{"compound": "As1 Cu3 S2 Se2", "space_group": "C2, monoclinic", "system": "positive charge carriers (holes)", "method": "r²SCAN+SOC", "remark": "The undoped crystal's own electrons and holes change the coefficient by 10 μV/K or more up to 10²¹ per cm³ at 300 K, up to 10²¹ at 600 K and up to 10²¹ at 900 K, and the second set's often at heavier doping and lower temperature too. Those values hang on the overlap, and on giving electrons and holes the same relaxation time. r2SCAN can close a real gap. HSE06 gives these bands a gap of 0.21 eV", "Seebeck coefficient S at T = 900 K and doping concentration 1e+18 cm⁻³ [μV/K]": 49, "Seebeck coefficient S at T = 900 K and doping concentration 1e+19 cm⁻³ [μV/K]": 50, "Seebeck coefficient S at T = 900 K and doping concentration 1e+20 cm⁻³ [μV/K]": 56, "Seebeck coefficient S at T = 900 K and doping concentration 1e+21 cm⁻³ [μV/K]": 83}
{"compound": "rock-salt PrN", "space_group": "Fm3̄m, cubic", "system": "positive charge carriers (holes)", "method": "r²SCAN+SOC", "remark": "The undoped crystal's own electrons and holes change the coefficient by 10 μV/K or more up to 10¹⁹ per cm³ at 300 K, up to 10²⁰ at 600 K and up to 10²⁰ at 900 K, and the second set's often at heavier doping and lower temperature too. Those values, of which some even have their sign reversed, hang on the gap, and on giving electrons and holes the same relaxation time. r2SCAN usually makes a gap too narrow. In the DFT code and without spin-orbit coupling, HSE06 gives these bands a gap of 0.54 eV", "Seebeck coefficient S at T = 900 K and doping concentration 1e+18 cm⁻³ [μV/K]": -25, "Seebeck coefficient S at T = 900 K and doping concentration 1e+19 cm⁻³ [μV/K]": -12, "Seebeck coefficient S at T = 900 K and doping concentration 1e+20 cm⁻³ [μV/K]": 113, "Seebeck coefficient S at T = 900 K and doping concentration 1e+21 cm⁻³ [μV/K]": 175}
{"compound": "Cd1 Cu2 S2 Se2 Si1", "space_group": "C2, monoclinic", "system": "positive charge carriers (holes)", "method": "r²SCAN+SOC", "remark": "The undoped crystal's own electrons and holes change the coefficient by 10 μV/K or more up to 10¹⁸ per cm³ at 900 K, and the second set's often at heavier doping and lower temperature too. Those values hang on the gap, and on giving electrons and holes the same relaxation time. r2SCAN usually makes a gap too narrow. HSE06 gives these bands a gap of 1.85 eV", "Seebeck coefficient S at T = 900 K and doping concentration 1e+18 cm⁻³ [μV/K]": 718, "Seebeck coefficient S at T = 900 K and doping concentration 1e+19 cm⁻³ [μV/K]": 595, "Seebeck coefficient S at T = 900 K and doping concentration 1e+20 cm⁻³ [μV/K]": 399, "Seebeck coefficient S at T = 900 K and doping concentration 1e+21 cm⁻³ [μV/K]": 211}
{"compound": "matlockite (PbClF)", "space_group": "P4/nmm", "system": "electrons", "method": "r²SCAN+SOC", "Seebeck coefficient S at T = 900 K and doping concentration 1e+18 cm⁻³ [μV/K]": -586, "Seebeck coefficient S at T = 900 K and doping concentration 1e+19 cm⁻³ [μV/K]": -390, "Seebeck coefficient S at T = 900 K and doping concentration 1e+20 cm⁻³ [μV/K]": -214, "Seebeck coefficient S at T = 900 K and doping concentration 1e+21 cm⁻³ [μV/K]": -124}
{"compound": "Ba1 Pt2 S3", "space_group": "P4₁2₁2, tetragonal", "system": "negative charge carriers (e⁻)", "method": "r²SCAN+SOC", "remark": "The undoped crystal's own electrons and holes change the coefficient by 10 μV/K or more up to 10¹⁸ per cm³ at 900 K, and the second set's often at heavier doping and lower temperature too. Those values hang on the gap, and on giving electrons and holes the same relaxation time. r2SCAN usually makes a gap too narrow", "Seebeck coefficient S at T = 900 K and doping concentration 1e+18 cm⁻³ [μV/K]": -709, "Seebeck coefficient S at T = 900 K and doping concentration 1e+19 cm⁻³ [μV/K]": -552, "Seebeck coefficient S at T = 900 K and doping concentration 1e+20 cm⁻³ [μV/K]": -353, "Seebeck coefficient S at T = 900 K and doping concentration 1e+21 cm⁻³ [μV/K]": -153}
{"compound": "Ba5 Bi2 O1 Te1", "space_group": "P4/mmm, tetragonal", "system": "negative charge carriers (e⁻)", "method": "r²SCAN+SOC", "remark": "The undoped crystal's own electrons and holes change the coefficient by 10 μV/K or more up to 10¹⁹ per cm³ at 600 K and up to 10¹⁹ at 900 K, and the second set's often at heavier doping and lower temperature too. Those values, of which some even have their sign reversed, hang on the gap, and on giving electrons and holes the same relaxation time. r2SCAN usually makes a gap too narrow", "Seebeck coefficient S at T = 900 K and doping concentration 1e+19 cm⁻³ [μV/K]": -148, "Seebeck coefficient S at T = 900 K and doping concentration 1e+20 cm⁻³ [μV/K]": -190, "Seebeck coefficient S at T = 900 K and doping concentration 1e+21 cm⁻³ [μV/K]": -104}
{"compound": "Bi4 Nb2 O11", "space_group": "P1̄, triclinic", "system": "negative charge carriers (e⁻)", "method": "HSE06+SOC", "Seebeck coefficient S at T = 900 K and doping concentration 1e+18 cm⁻³ [μV/K]": -717, "Seebeck coefficient S at T = 900 K and doping concentration 1e+19 cm⁻³ [μV/K]": -519, "Seebeck coefficient S at T = 900 K and doping concentration 1e+20 cm⁻³ [μV/K]": -320, "Seebeck coefficient S at T = 900 K and doping concentration 1e+21 cm⁻³ [μV/K]": -122}
{"compound": "Ba3 Ge1 S5", "space_group": "Pnma, orthorhombic", "system": "negative charge carriers (e⁻)", "method": "r²SCAN+SOC", "Seebeck coefficient S at T = 900 K and doping concentration 1e+18 cm⁻³ [μV/K]": -679, "Seebeck coefficient S at T = 900 K and doping concentration 1e+19 cm⁻³ [μV/K]": -481, "Seebeck coefficient S at T = 900 K and doping concentration 1e+20 cm⁻³ [μV/K]": -285, "Seebeck coefficient S at T = 900 K and doping concentration 1e+21 cm⁻³ [μV/K]": -101}